Task: estimate the r²SCAN result for cristobalite-type BPO4 (I-4) (+1% biaxial strain in the (001) plane) (remark: doubtful).
Answer: longest distance from O to its first shell of neighbours 1.528 Å

Task: estimate the GGA-PBEsol result for BaSrZr2O6 (Pmm2) (+3% uniaxial strain along [001]).
Answer: longest distance from O to its first shell of neighbours 2.275 Å and mean transverse strain -0.736 %